Computed values

compound	symmetry	theory	result
Sr3Ni2O6	I4/mmm	r²SCAN	Néel temperature 191 K; T_MFA 236 K; asymptotic Curie temperature 205 K; bandwidth of the spin-wave dispersion 176 meV; smallest spin wave velocity 11 km/s
monoclinic Hf2Zr3Fe2	C2/m	r²SCAN	Néel temperature 280 K; T_MFA 381 K; asymptotic Curie temperature 93 K; bandwidth of the spin-wave dispersion 210 meV; maximum magnon velocity v_max 54 km/s
tetragonal Ba2LuCu3O6	P4/mmm	r²SCAN	Néel temperature 221 K; T_MFA 379 K; asymptotic Curie temperature -330 K; bandwidth of the spin-wave dispersion 453 meV; maximum magnon velocity v_max 140 km/s; smallest spin wave velocity 7.2 km/s
monoclinic TlPt(SO4)2	C2/m	r²SCAN	Néel temperature 9.2 K; T_MFA 27 K; asymptotic Curie temperature -37 K; bandwidth of the spin-wave dispersion 16 meV; maximum magnon velocity v_max 11 km/s